At the r²SCAN level, RbNa3HF3 (#221) shows a computed electronic band gap of 5.33 eV.
According to HSE06, SrCu2S2 (P-3m1) has a V/N of 18.9 Å³/atom.
At the r²SCAN level, BePH (#129) shows a computed electronic band gap of 0.67 eV.
At the HSEsol level, KCdAs (P-6m2) shows an enthalpy of formation of -0.45 eV per atom.